According to PBEsol, WTi2S5Te (space group P3m1) (on the lattice of WMo2S5Te) has a net magnetic moment of 0.0 μB/atom.
According to r2SCAN, La2MnPt9 (space group P4/mmm) has a net magnetic moment of 0.0 μB/atom.
According to r2SCAN+rVV10, CuMgGe3N5 (space group P2_1/c) has a net magnetic moment of 0.0 μB/atom.
According to r2SCAN+rVV10, LiScGeS4 (space group P4_122) has a net magnetic moment of 0.0 μB/atom.
At the r2SCAN level, HfZr2C2 (space group Fddd) shows a net magnetic moment of 0.0 μB/atom.
According to r2SCAN+U, LiVO2 (space group C2/m) has a net magnetic moment of 0.0 μB/atom.
At the r2SCAN level, ZrVCo2 (space group Pnma) shows a net magnetic moment of 0.0 μB/atom.
At the BEEF-vdW level, a (100) thin film of Fe2Pt2Ni5 (slab thickness of about 12 Å, surface indexed in the ordered cell) shows a net magnetic moment of 1.1 μB/atom.